Calculated properties

| Formula | Symmetry | Theory | min. optical phonon freq. [cm⁻¹] |
|---|---|---|---|
| MgVO2 | R-3m | r²SCAN+U | 266 |